Simulation summary

- KErS2 (R-3m, No. 166): r²SCAN+rVV10 shear modulus 33.8 GPa, Young's modulus 83.3 GPa, Poisson ratio 0.23, density 4.52 g/cm³, hydrostatic bulk modulus 51.4 GPa, universal anisotropy index 0.54
- amorphous HfAl2O5, C on O's site, mean over sites: HSE06 (remark: this method missed its lab check; a learned potential made the glass) vertical level above valence band (charge 0 to +1) 1.28 eV, vertical level below conduction band (charge 0 to +1) 4.45 eV, vertical level above valence band (charge -1 to 0) 1.36 eV, vertical level below conduction band (charge -1 to 0) 4.37 eV, vertical level above valence band (charge -1 to -2) 4.96 eV, vertical level below conduction band (charge -1 to -2) 0.77 eV
- Rb2NpTa3O12 (R-3m, No. 166): r²SCAN field gradient Vzz (Ta) 29.3 ×10²¹ V/m², field gradient's asymmetry (Ta) 0.02, quadrupole coupling size (Ta) 2245 MHz, highest NQR line (Ta) 481 MHz
- ordered AgIn0.5Ga0.5Te2 (I-42m, No. 121): r²SCAN+rVV10 (remark: without LO-TO splitting) top optical phonon 212 cm-1
- TiMo5Ir2 (P-4m2, No. 115), neutral vacant iridium site (VIr), cell size N_atoms = 32: r²SCAN density of states within about 0.4 eV of the Fermi level 0.933 states/eV per atom
- BiAlSb2S6 (R3m, No. 160): r²SCAN+D3(BJ) volume 23.1 Å³/atom
- TlBSe3 (Cc): r²SCAN gap slope with pressure -90.1 meV/GPa, calculated gap slope with log volume 1.74 eV, calculated least direct gap slope with log volume 0.83 eV, hydrostatic bulk modulus 19.3 GPa
- Ta2Zn3Ge (P6_3/mmc, No. 194): r²SCAN permittivity at 633 nm (ε1) 5.2, permittivity at 633 nm (ε2) 24
- BaRuO3 (P6_3mc, No. 186), -1.5% (10-10) biaxial strain: PBEsol+DMFT largest lasting moment of a d shell in the paramagnet 0.797 μB, largest instantaneous moment of a d shell 1.645 μB, mass enhancement of the quasiparticles 2.058
- Ca3ScZn4 (P4/mmm, No. 123): r²SCAN wavelength (dip in reflectance) 600 nm, reflectance (dip in reflectance) 45 %
- crystalline NbN on amorphous Al2O3: r²SCAN (remark: a learned potential made the glass) work function of the parted electrode 2.939 eV, unrelaxed work of separation 1.584 J/m²
- Cs2CdFe(CN)6 (Fm-3m, No. 225), conduction-band electrons: r²SCAN+SOC highest power factor over relaxation time (300 K) 14 ×10¹⁰ W/(m K² s), highest power factor over relaxation time (600 K) 18 ×10¹⁰ W/(m K² s), highest power factor over relaxation time (900 K) 23 ×10¹⁰ W/(m K² s)
- BaSe3 (P-42_1m, No. 113): AFQMC cohesive energy 3.688 eV/atom
- RbInTe2 (I4/mcm, No. 140), hole carriers: r²SCAN+SOC Seebeck coefficient at 300 K (doping 1e+18 per cm³) 486 μV/K, Seebeck coefficient at 300 K (doping 1e+19 per cm³) 296 μV/K, Seebeck coefficient at 300 K (doping 1e+20 per cm³) 147 μV/K, Seebeck coefficient at 300 K (doping 1e+21 per cm³) 54 μV/K
- Ba12.8Si12.3Al10.7Mg5.3O58.8 glass: r²SCAN+rVV10 (remark: a learned potential made the glass) density 3.786 g/cm³, Young's modulus 65.284 GPa, mean coordination of the cations 5.090, mean bond length 2.217 Å, formation energy -3.169 eV/atom
- amorphous Si0.5Ca0.29B0.21O1.6: r²SCAN+rVV10 (remark: a learned potential made the glass) electronic dielectric constant 2.41, static dielectric constant 6.38
- Si2N2O glass, bromine atom occupying an oxygen site (BrO), site-averaged: HSE06 (remark: this method missed its lab check in oxides; a learned potential made the glass; only 2 of 6 sites gave a value) vertical level above valence band (charge +1 to 0) 4.23 eV, vertical level below conduction band (charge +1 to 0) 0.40 eV, vertical level above valence band (charge -1 to 0) 1.17 eV, vertical level below conduction band (charge -1 to 0) 3.79 eV
- FrSn5Cl11 (C2/m, No. 12): r²SCAN+rVV10 energy of formation -1.30 eV/atom
- amorphous As15Ge6S79: r²SCAN+rVV10 (remark: a learned potential made the glass) harmonic heat capacity (100 K) 0.322 J/(g K), harmonic heat capacity (150 K) 0.415 J/(g K), harmonic heat capacity (200 K) 0.476 J/(g K), harmonic heat capacity (250 K) 0.514 J/(g K), harmonic heat capacity (300 K) 0.539 J/(g K), harmonic heat capacity (400 K) 0.567 J/(g K)
- KPu4S8 (C2/m, No. 12): r²SCAN+rVV10 states at Fermi level with spin-orbit coupling 0.66 per eV per atom
- CaLaAuSn (F-43m, No. 216): r²SCAN states at the Fermi level per eV per atom of its element (Ca 3d) 0.071, states at the Fermi level per eV per atom of its element (La 5d) 0.23, states at the Fermi level per eV per atom of its element (La 4f) 0.048, states at the Fermi level per eV per atom of its element (Au 5d) 0.010, states at the Fermi level per eV per atom of its element (Sn 5s) 0.004, states at the Fermi level per eV per atom of its element (Sn 5p) 0.10
- C8H12ClN3O3S (P21): r²SCAN+rVV10 shifted to the HSE06 gap onset of direct absorption at 1 per μm 4.10 eV, calculated onset above band gap 0.03 eV, onset of direct absorption at 10 per μm 4.26 eV, direct absorption at 589 nm 0.00 per μm, efficiency of an ideal solar cell 0.5 μm thick by direct absorption 0.0 %
- stannite Cu2MnSnSe4 (I-42m, No. 121), (103)-oriented surface, outermost layer a half layer of Cu, subsurface Se and Mn, from the bulk band edges: r²SCAN surface electron affinity 5.24 eV
- Zn3SnSe2Te2 (R3m, No. 160): r²SCAN energy of formation -0.34 eV/atom
- CoRhPd (Cmcm, No. 63): r²SCAN (remark: metallic, and in good metals electrons carry most of the heat) bulk over shear modulus 2.47, longitudinal sound speed 5.38 km/s, transverse sound speed 2.76 km/s, mean sound speed 3.09 km/s, Debye temperature 387 K, minimum lattice thermal conductivity 1.1 W/(m K)
- K2TlCrCl8 (P2/m, No. 10): r²SCAN+U+rVV10 electron mass (along b) 0.54 m_e, electron mass (at 6° from [101]) 1.6 m_e, electron mass (along [10−1]) 10 m_e
- MgIr4B4 (P4_2/n, No. 86): r²SCAN interband ε2 (3 eV) 15, interband ε2 (5 eV) 9.7
- Ruddlesden-Popper Sr2SnO4 (I4/mmm), F on O's site, site 4e at 0 0 0.16: HSE06 transition level above valence band (+1/-1) 3.91 eV, transition level below conduction band (+1/-1) 0.60 eV
- Ca6TeSe5 (C2/m, No. 12), calculated at 300 K: r²SCAN+rVV10 frequency below which heat is carried (50%) 55 cm-1, frequency below which heat is carried (90%) 122 cm-1
- MnCoCuGe2 (Pmma, No. 51), u: 6.6, j: 0.84, double counting: fixed, bands: pbesol, kelvin: 600: PBEsol+DMFT at 600 K with U = 6.6 eV, J = 0.84 eV and a fixed double counting magnetic ions' share of the states at the poorer edge of the gap by DMFT, taken as 0 if there is no gap or a wide band sets it 0.00 %
- ZrVZn4 (P4/mmm, No. 123): r²SCAN largest atomic moment 1.99 μB, magnetisation 0.00 T, size of the spin polarisation at Fermi level 0.00 %, lead of parallel spins over the best other order -183 meV per magnetic atom
- diamond cubic Si, gold–fluorine defect pair (Au_Si–F_i): HSE06 binding energy (positive if they attract) (Au_Si(+1) + F_i(+1) → Au_Si–F_i(+2)) 0.53 eV, binding energy (positive if they attract) (Au_Si(0) + F_i(+1) → Au_Si–F_i(+1)) 0.57 eV, binding energy (positive if they attract) (Au_Si(-1) + F_i(+1) → Au_Si–F_i(0)) 0.85 eV, binding energy (positive if they attract) (Au_Si(0) + F_i(-1) → Au_Si–F_i(-1)) 0.88 eV